Computed values

Task: estimate the r2SCAN meta-GGA result for TiNiSb in F-43m.
Answer: pressure derivative of the highest mode frequency 3.5 cm-1/GPa, Grüneisen parameter of the highest-frequency mode 2.02, smallest Gruneisen parameter of phonon modes at 50 cm-1 and above 1.83 and incompressibility 131 GPa